Formula & Space group & Theory & Average nearest-neighbor distance around S (CN = 3) [Å] \\
\hline
Pb$_2$SSe & Cm & r2SCAN & 2.842 \\